Calculated properties

| compound | symmetry | case | method | remark | result |
|---|---|---|---|---|---|
| FrNdZnSe3 | Cmcm | - | HSE | 4f levels left out | calculated band gap 2.86 eV |
| Sc2PbHfO6 | R3 | lattice fixed to that of Sc2PbTiO6 | GGA-PBEsol | - | lowest optical phonon at the zone centre (negative if imaginary) 89.75 cm⁻¹; mean electronic relative permittivity 5.505; long-wavelength refractive index (mean over directions) 2.346; birefringence (extraordinary less ordinary index) -0.053 |
| (001) BaMn2O3 surface | Immm | top layer BaO, then Mn and, on the other side, top layer Mn, then O | r2SCAN+U | - | mean surface energy 0.95 J/m²; empty surface states below conduction bottom 0.40 eV; mean tensile surface stress averaged over directions 2.0 N/m |
| CuPtNi2Al2 | Amm2 | -0.8% axial strain in the [001] direction | r²SCAN | - | volume 12.4 Å³/atom |
| Ca2Au6Ge3 | P-62m | - | PBEsol + SOC | - | plasma energy (a) 2.5 eV; plasma energy (c) 4.8 eV |
| Mg2GaCr3S8 | R-3m | - | r²SCAN | without scattering by spins | lattice thermal conductivity along a at 300 K by the Boltzmann equation in r2SCAN 10.96 W/(m K); lattice thermal conductivity along b at 300 K by the Boltzmann equation in r2SCAN 10.96 W/(m K); lattice thermal conductivity along c at 300 K by the Boltzmann equation in r2SCAN 10.21 W/(m K); mean lattice thermal conductivity with one isotope of each element at 300 K by the Boltzmann equation in r2SCAN 10.83 W/(m K); lattice thermal conductivity in its best direction at 300 K by the Boltzmann equation in r2SCAN 10.96 W/(m K) |
| TmPt2Si | Pnma | - | r²SCAN | - | field gradient Vzz (Si) 1.70 ×10²¹ V/m² |
| SrAg3O4 | Pm-3n | - | r²SCAN | - | states at the Fermi level 0.36 per eV per atom |
| antiperovskite Ca3SnO | - | O-on-Sn antisite defect (OSn), optimal growth conditions for forming the defect | r2SCAN with HSE06 band edges | further charges may be stable | formation energy with Fermi level at valence band top (charge +2) 3.27 eV; formation energy with Fermi level at valence band top (charge +1) 3.04 eV; formation energy with Fermi level at valence band top (charge 0) 3.36 eV |
| NbV2S | Cmcm | - | r²SCAN | - | net magnetic moment 0.00 μB/atom |
| TlNpTaO6 | Imma | - | r²SCAN | - | calculated least direct gap 1.89 eV; calculated band gap with spin-orbit coupling 1.56 eV |
| BaSrBiAsO6 | R3 | - | HSE | - | calculated smallest direct gap 3.895 eV |
| Tl2Cd2TeO6 | C2/m | - | Boltzmann equation in r2SCAN | - | mean width of the phonons, as a share of their frequency, at 300 K by the Boltzmann equation in r2SCAN 13.66 % |
| monoclinic Sr2B2O5(001)/tetragonal CuGaSe2(110) junction | - | - | r2SCAN+rVV10 with HSE06 band edges | - | valence offset (film less substrate) -3.55 eV; conduction offset (film less substrate) 1.25 eV |
| Y2SnF8 | C2/m | electrons | HSE06 + SOC | - | Seebeck coefficient at 600 K (doping 1e+18 per cm³) -638 μV/K; Seebeck coefficient at 600 K (doping 1e+19 per cm³) -441 μV/K; Seebeck coefficient at 600 K (doping 1e+20 per cm³) -251 μV/K; Seebeck coefficient at 600 K (doping 1e+21 per cm³) -118 μV/K |
| ordered Ba0.5Sr0.5Si2 | F-43m | - | MACE-MPA-0 (machine-learned potential) | without LO-TO splitting | highest zone-center phonon frequency 332 cm-1 |